First-principles data

At the r2SCAN+rVV10 with HSE06 band edges level, N_Se in trigonal AgScP2Se6 (P-31c, trigonal) (in the growth that favours it most) shows a ΔHf (EF = E_VBM + Eg/2) of 1.32 eV.

According to r2SCAN with HSE06 band edges, Vac_S in tetragonal Ag2BeGeS4 (I-4, tetragonal) (in the growth that favours it most) has a ΔHf (EF = E_VBM + Eg/2) of 1.33 eV.

At the r2SCAN+rVV10 with HSE06 band edges level, Se_I in rhombohedral terbium rhodium iodide Tb7RhI12 (R-3, rhombohedral) (site 18f at 0.05 0.18 0.84, in the growth that favours it most) shows a ΔHf (EF = E_VBM + Eg/2) of 0.83 eV.

At the r2SCAN with HSE06 band edges level, Si on Ga's site in BaNdGaO4 (P212121) (in the growth that favours it most) shows a ΔHf (EF = E_VBM + Eg/2) of -0.14 eV.